La<sub>2</sub>NiS (001) (Cmcm), 4.1 Å film by PBEsol+DMFT => largest persistent d-electron local moment in the paramagnet 0.045 Bohr magnetons, max. instantaneous d moment 1.024 Bohr magnetons, ratio of the quasiparticle effective mass to the band mass 1.092
Fe<sub>3</sub>GaN (Pm-3m) by PBEsol+DMFT => largest persistent d-electron local moment in the paramagnet 0.949 Bohr magnetons, max. instantaneous d moment 1.959 Bohr magnetons, ratio of the quasiparticle effective mass to the band mass 2.412
Ni2AuSn2 (P3m1), at 12 GPa by PBEsol+DMFT => largest persistent d-electron local moment in the paramagnet 0.051 Bohr magnetons, max. instantaneous d moment 0.938 Bohr magnetons, ratio of the quasiparticle effective mass to the band mass 1.164
Ga<sub>2</sub>MnRu<sub>3</sub> (P-3m1) by PBEsol+DMFT => largest persistent d-electron local moment in the paramagnet 3.004 Bohr magnetons, max. instantaneous d moment 3.296 Bohr magnetons
HfNbRuZn (I4/mmm) by PBEsol+DMFT => largest persistent d-electron local moment in the paramagnet 0.193 Bohr magnetons, max. instantaneous d moment 1.778 Bohr magnetons, ratio of the quasiparticle effective mass to the band mass 1.146
Co<sub>4</sub>Pt<sub>3</sub> (100) (I4/mmm), 4.0 Å film by PBEsol+DMFT => largest persistent d-electron local moment in the paramagnet 1.692 Bohr magnetons, max. instantaneous d moment 1.935 Bohr magnetons, ratio of the quasiparticle effective mass to the band mass 4.444
As<sub>2</sub>Ca<sub>3</sub>Cr<sub>2</sub>O<sub>5</sub>Sc<sub>2</sub> (I4/mmm) by PBEsol+DMFT => largest persistent d-electron local moment in the paramagnet 3.226 Bohr magnetons, max. instantaneous d moment 3.567 Bohr magnetons
AlAu<sub>3</sub>Mn<sub>2</sub> (P4mm), Pt<sub>Au</sub> defect (next to 4 Al, 1 Au and 5 Mn), 1 in 12 by PBEsol+DMFT => largest persistent d-electron local moment in the paramagnet 3.876 Bohr magnetons, max. instantaneous d moment 3.961 Bohr magnetons
CuNdO<sub>3</sub> (Pm-3m) by PBEsol+DMFT => largest persistent d-electron local moment in the paramagnet 0.096 Bohr magnetons, max. instantaneous d moment 0.945 Bohr magnetons, ratio of the quasiparticle effective mass to the band mass 1.292
As<sub>2</sub>CaFeNi, thin film exposing the (100) face, about 8 Å thick by PBEsol+DMFT (remark: not the ground state) => largest persistent d-electron local moment in the paramagnet 1.663 Bohr magnetons, max. instantaneous d moment 2.180 Bohr magnetons, ratio of the quasiparticle effective mass to the band mass 2.772
As<sub>8</sub>CoFeMn<sub>2</sub> (C2/m) by PBEsol+DMFT => largest persistent d-electron local moment in the paramagnet 1.085 Bohr magnetons, max. instantaneous d moment 2.099 Bohr magnetons, ratio of the quasiparticle effective mass to the band mass 2.187
Ni<sub>5</sub>Pr (P6/mmm), +1.6% biaxial strain in the (0001) plane by PBEsol+DMFT => largest persistent d-electron local moment in the paramagnet 0.180 Bohr magnetons, max. instantaneous d moment 1.030 Bohr magnetons, ratio of the quasiparticle effective mass to the band mass 1.780
Hf2ZrMoN2 (Amm2) by PBEsol+DMFT => largest persistent d-electron local moment in the paramagnet 0.164 Bohr magnetons, max. instantaneous d moment 1.760 Bohr magnetons, ratio of the quasiparticle effective mass to the band mass 1.090
Si<sub>2</sub>VW (P-6m2) by PBEsol+DMFT => largest persistent d-electron local moment in the paramagnet 0.263 Bohr magnetons, max. instantaneous d moment 1.896 Bohr magnetons, ratio of the quasiparticle effective mass to the band mass 1.198
La<sub>3</sub>MgRu (Pm-3m), -0.5% biaxial strain in the (001) plane by PBEsol+DMFT => largest persistent d-electron local moment in the paramagnet 0.016 Bohr magnetons, max. instantaneous d moment 1.446 Bohr magnetons, ratio of the quasiparticle effective mass to the band mass 1.014
B<sub>2</sub>Nb<sub>4</sub>SSn (P-6m2) by PBEsol+DMFT => largest persistent d-electron local moment in the paramagnet 0.072 Bohr magnetons, max. instantaneous d moment 1.707 Bohr magnetons, ratio of the quasiparticle effective mass to the band mass 1.073